With r2SCAN, we obtain for PbTa3C2Ge2 (Cmm2) a unit cell volume (16 atoms) of 319.1 Å³.
With r2SCAN, we obtain for SrYF5 (C2/c) a unit cell volume of 380.4 Å³, a number of formula units Z of 4 and a volume per atom of 13.58 Å³.
Calculations on Ti3GeO8 (P3m1) with WC yield a unit cell volume of 283.0 Å³ and a number of atoms in the cell of 12.
With r2SCAN, we obtain for SrAu10Zn2 (Fmmm) a unit cell volume (52 atoms) of 975.0 Å³ and a volume per atom of 18.75 Å³.
Calculations on KInSe2 (R-3m) with PBEsol yield a unit cell volume (hexagonal axes) of 321.6 Å³, a number of atoms in the cell of 12 and a volume per atom of 26.80 Å³.
Calculations on tetragonal Zn$_{3}$AuBa$_{2}$Ge$_{4}$ (P$\bar{4}$m2) with r2SCAN yield a unit cell volume (10 atoms) of 219.0 Å³ and a volume per atom of 21.90 Å³.
With r2SCAN+rVV10, we obtain for monoclinic TcTl$_{3}$Br$_{7}$ (Cm) a unit cell volume of 718.5 Å³, a number of formula units Z of 2 and a volume per atom of 32.66 Å³.
With r2SCAN, we obtain for monoclinic Sn$_{6}$Al$_{3}$PtPd$_{5}$Ni$_{3}$Hf$_{9}$Li$_{3}$ (Cm) a unit cell volume of 1094 Å³ and a number of formula units Z of 2.